Computed values

When ZrPbO₃ (space group P2₁/c, monoclinic) is calculated with r²SCAN, the rms displacement of Pb along the a axis at 298 K is 0.105 Å, the Pb rms displacement from equilibrium along b, ⟨u_b²⟩^(1/2), at 298 K is 0.091 Å, the square root of the c-axis mean-square displacement (MSD) of Pb at 298 K is 0.095 Å, the rms displacement of Zr along the a axis at 298 K is 0.082 Å, the Zr rms displacement from equilibrium along b, ⟨u_b²⟩^(1/2), at 298 K is 0.066 Å and the square root of the c-axis mean-square displacement (MSD) of Zr at 298 K is 0.071 Å.

We ran r²SCAN+rVV10 on Sr₃Si₂P₄ (space group C2/c, monoclinic) and found that its rms displacement of Sr along the a axis at 298 K is 0.097 Å, its Sr rms displacement from equilibrium along b, ⟨u_b²⟩^(1/2), at 298 K is 0.095 Å, its square root of the c-axis mean-square displacement (MSD) of Sr at 298 K is 0.102 Å, its rms displacement of Si along the a axis at 298 K is 0.081 Å, its Si rms displacement from equilibrium along b, ⟨u_b²⟩^(1/2), at 298 K is 0.084 Å and its square root of the c-axis mean-square displacement (MSD) of Si at 298 K is 0.087 Å.

We ran r²SCAN on AlTi₅Sb₂ (space group I4/mcm, tetragonal) and found that its square root of the c-axis mean-square displacement (MSD) of Ti at 298 K is 0.079 Å, its u_rms,⊥c(Ti, 298 K) is 0.074 Å, its square root of the c-axis mean-square displacement (MSD) of Al at 298 K is 0.065 Å, its u_rms,⊥c(Al, 298 K) is 0.076 Å, its square root of the c-axis mean-square displacement (MSD) of Sb at 298 K is 0.083 Å and its u_rms,⊥c(Sb, 298 K) is 0.068 Å.

We ran r²SCAN on perovskite GaDyO₃ and found that its rms displacement of Dy along the a axis at 298 K is 0.060 Å, its Dy rms displacement from equilibrium along b, ⟨u_b²⟩^(1/2), at 298 K is 0.066 Å, its square root of the c-axis mean-square displacement (MSD) of Dy at 298 K is 0.066 Å, its rms displacement of Ga along the a axis at 298 K is 0.060 Å, its Ga rms displacement from equilibrium along b, ⟨u_b²⟩^(1/2), at 298 K is 0.057 Å and its square root of the c-axis mean-square displacement (MSD) of Ga at 298 K is 0.059 Å.

We ran r²SCAN+rVV10 on BiAl2Te4 (space group P4/nnc) and found that its square root of the c-axis mean-square displacement (MSD) of Bi at 298 K is 0.124 Å, its u_rms,⊥c(Bi, 298 K) is 0.130 Å, its square root of the c-axis mean-square displacement (MSD) of Al at 298 K is 0.100 Å, its u_rms,⊥c(Al, 298 K) is 0.127 Å, its square root of the c-axis mean-square displacement (MSD) of Te at 298 K is 0.113 Å and its u_rms,⊥c(Te, 298 K) is 0.121 Å.

We ran r²SCAN on PdY₂BaO₅ (space group P4/mbm, tetragonal) and found that its square root of the c-axis mean-square displacement (MSD) of O at 298 K is 0.086 Å and its u_rms,⊥c(O, 298 K) is 0.093 Å.

We ran r²SCAN+U on MoGa₂MnO₆ (space group C2/c, monoclinic) and found that its rms displacement of Mo along the a axis at 298 K is 0.064 Å, its Mo rms displacement from equilibrium along b, ⟨u_b²⟩^(1/2), at 298 K is 0.059 Å, its square root of the c-axis mean-square displacement (MSD) of Mo at 298 K is 0.058 Å, its rms displacement of O along the a axis at 298 K is 0.085 Å, its O rms displacement from equilibrium along b, ⟨u_b²⟩^(1/2), at 298 K is 0.081 Å and its square root of the c-axis mean-square displacement (MSD) of O at 298 K is 0.077 Å.

When GaMgF₅ (space group C222₁, orthorhombic) is calculated with r²SCAN, the rms displacement of Mg along the a axis at 298 K is 0.079 Å, the Mg rms displacement from equilibrium along b, ⟨u_b²⟩^(1/2), at 298 K is 0.081 Å, the square root of the c-axis mean-square displacement (MSD) of Mg at 298 K is 0.078 Å, the rms displacement of Ga along the a axis at 298 K is 0.079 Å, the Ga rms displacement from equilibrium along b, ⟨u_b²⟩^(1/2), at 298 K is 0.070 Å and the square root of the c-axis mean-square displacement (MSD) of Ga at 298 K is 0.071 Å.

We ran r²SCAN+rVV10 on AuLa₃GeSe₇ (space group P6₃, hexagonal) and found that its square root of the c-axis mean-square displacement (MSD) of La at 298 K is 0.092 Å, its u_rms,⊥c(La, 298 K) is 0.091 Å, its square root of the c-axis mean-square displacement (MSD) of Au at 298 K is 0.113 Å, its u_rms,⊥c(Au, 298 K) is 0.107 Å, its square root of the c-axis mean-square displacement (MSD) of Ge at 298 K is 0.081 Å and its u_rms,⊥c(Ge, 298 K) is 0.095 Å.

We ran r²SCAN+U+rVV10 on CoCs₃Cl₅ (space group I4/mcm, tetragonal) and found that its square root of the c-axis mean-square displacement (MSD) of Cs at 298 K is 0.169 Å, its u_rms,⊥c(Cs, 298 K) is 0.160 Å, its square root of the c-axis mean-square displacement (MSD) of Co at 298 K is 0.129 Å, its u_rms,⊥c(Co, 298 K) is 0.152 Å, its square root of the c-axis mean-square displacement (MSD) of Cl at 298 K is 0.175 Å and its u_rms,⊥c(Cl, 298 K) is 0.177 Å.

We ran r²SCAN on V₂HfCaO₈ (space group I4̄m2, tetragonal) and found that its square root of the c-axis mean-square displacement (MSD) of Ca at 298 K is 0.071 Å, its u_rms,⊥c(Ca, 298 K) is 0.075 Å, its square root of the c-axis mean-square displacement (MSD) of Hf at 298 K is 0.060 Å, its u_rms,⊥c(Hf, 298 K) is 0.069 Å, its square root of the c-axis mean-square displacement (MSD) of V at 298 K is 0.058 Å and its u_rms,⊥c(V, 298 K) is 0.069 Å.

When AuPdTeO₆ (space group C2/c, monoclinic) is calculated with r²SCAN, the rms displacement of Te along the a axis at 298 K is 0.061 Å, the Te rms displacement from equilibrium along b, ⟨u_b²⟩^(1/2), at 298 K is 0.060 Å, the square root of the c-axis mean-square displacement (MSD) of Te at 298 K is 0.073 Å, the rms displacement of O along the a axis at 298 K is 0.084 Å, the O rms displacement from equilibrium along b, ⟨u_b²⟩^(1/2), at 298 K is 0.084 Å and the square root of the c-axis mean-square displacement (MSD) of O at 298 K is 0.093 Å.

We ran r²SCAN+rVV10 on C12H22N2O2S2 (space group P-1) and found that its rms displacement of S along the a axis at 298 K is 0.223 Å, its S rms displacement from equilibrium along b, ⟨u_b²⟩^(1/2), at 298 K is 0.191 Å and its square root of the c-axis mean-square displacement (MSD) of S at 298 K is 0.143 Å.

When Ba3ZnSb2O9 (space group P63/mmc) is calculated with r²SCAN, the square root of the c-axis mean-square displacement (MSD) of Ba at 298 K is 0.094 Å, the u_rms,⊥c(Ba, 298 K) is 0.084 Å, the square root of the c-axis mean-square displacement (MSD) of Zn at 298 K is 0.078 Å, the u_rms,⊥c(Zn, 298 K) is 0.080 Å, the square root of the c-axis mean-square displacement (MSD) of Sb at 298 K is 0.060 Å and the u_rms,⊥c(Sb, 298 K) is 0.065 Å.

We ran r²SCAN+U on Ti₄SrO₈ (space group P1̄, triclinic) and found that its rms displacement of O along the a axis at 298 K is 0.073 Å, its O rms displacement from equilibrium along b, ⟨u_b²⟩^(1/2), at 298 K is 0.074 Å and its square root of the c-axis mean-square displacement (MSD) of O at 298 K is 0.091 Å.

We ran r²SCAN on CaZr(BO3)2 (space group R-3) and found that its square root of the c-axis mean-square displacement (MSD) of Ca at 298 K is 0.081 Å, its u_rms,⊥c(Ca, 298 K) is 0.087 Å, its square root of the c-axis mean-square displacement (MSD) of Zr at 298 K is 0.073 Å, its u_rms,⊥c(Zr, 298 K) is 0.066 Å, its square root of the c-axis mean-square displacement (MSD) of B at 298 K is 0.083 Å and its u_rms,⊥c(B, 298 K) is 0.072 Å.